Computed values

DFT (r2SCAN) gives Mg2ZrTa3N6 (C2/m) an electrons per atom (filled shells, Zr 4d) of 2.5, a band centre from the Fermi level (filled shells, Zr 4d) of -4.57 eV, an electrons per atom (filled shells, Ta 5d) of 3.2, a band centre from the Fermi level (filled shells, Ta 5d) of -4.44 eV, an electrons per atom (filled shells, N 2p) of 4.4 and a band centre from the Fermi level (filled shells, N 2p) of -5.31 eV.

DFT (r2SCAN) gives YbCr2Al20 (Fd-3m) an electrons per atom (filled shells, Yb 5d) of 2.5, a band centre from the Fermi level (filled shells, Yb 5d) of -3.55 eV, an electrons per atom (filled shells, Yb 4f) of 13.7, a band centre from the Fermi level (filled shells, Yb 4f) of -0.77 eV, an electrons per atom (filled shells, Cr 3d) of 5.6 and a band centre from the Fermi level (filled shells, Cr 3d) of -2.22 eV.

r2SCAN+rVV10 predicts that C12H12B2N4 (P2_1/c) has an electrons per atom (filled shells, N 2p) of 4.0 and a band centre from the valence band top (filled shells, N 2p) of -5.66 eV.

DFT (r2SCAN) gives HfTi2Ni3PdAs4 (Pm) an electrons per atom (filled shells, Pd 4d) of 9.1, a band centre from the Fermi level (filled shells, Pd 4d) of -4.17 eV, an electrons per atom (filled shells, As 4s) of 1.6, a band centre from the Fermi level (filled shells, As 4s) of -12.25 eV, an electrons per atom (filled shells, As 4p) of 3.8 and a band centre from the Fermi level (filled shells, As 4p) of -4.45 eV.

DFT (r2SCAN) gives Sr4CuTi3O12 (Im-3m) an electrons per atom (filled shells, Cu 3d) of 8.8, a band centre from the Fermi level (filled shells, Cu 3d) of -4.08 eV, an electrons per atom (filled shells, Ti 3d) of 2.0, a band centre from the Fermi level (filled shells, Ti 3d) of -3.31 eV, an electrons per atom (filled shells, O 2p) of 5.0 and a band centre from the Fermi level (filled shells, O 2p) of -2.22 eV.

r2SCAN+U gives Ca2CoPtO6 (P-1) an electrons per atom (filled shells, Co 3d) of 6.8, a band centre from the Fermi level (filled shells, Co 3d) of -5.10 eV, an electrons per atom (filled shells, Pt 5d) of 7.4, a band centre from the Fermi level (filled shells, Pt 5d) of -4.46 eV, an electrons per atom (filled shells, O 2p) of 5.1 and a band centre from the Fermi level (filled shells, O 2p) of -2.93 eV.

DFT (r2SCAN) predicts that LaSc3Ag2 (P4/mmm) has an electrons per atom (filled shells, La 5d) of 2.7, a band centre from the Fermi level (filled shells, La 5d) of -0.99 eV, an electrons per atom (filled shells, La 4f) of 0.1, a band centre from the Fermi level (filled shells, La 4f) of -0.56 eV, an electrons per atom (filled shells, Sc 3d) of 1.8 and a band centre from the Fermi level (filled shells, Sc 3d) of -1.28 eV.

r2SCAN+U predicts that jarosite-type KFe3(SeO4)2(OH)6 has an electrons per atom (filled shells, K 3p) of 6.0, a band centre from the valence band top (filled shells, K 3p) of -11.19 eV, an electrons per atom (filled shells, Fe 3d) of 5.6, a band centre from the valence band top (filled shells, Fe 3d) of -6.10 eV, an electrons per atom (filled shells, H 1s) of 0.3 and a band centre from the valence band top (filled shells, H 1s) of -6.18 eV.